{"compound": "Ga38As33", "space_group": "P31m", "system": "(10-10) surface", "method": "r²SCAN", "remark": "on the Ga side of (10−10), next to As and Ga", "r2SCAN activation energy for dissociation of adsorbed H₂ [eV]": 0.58, "r2SCAN activation energy for H₂ dissociation from the gas phase [eV]": 0.5, "dissociative chemisorption energy of H₂ with fragments on neighbouring sites at the r²SCAN level [eV]": 0.03, "r2SCAN TS energy for H₂ dissociation relative to the gas-phase molecule and clean surface [eV]": 0.50}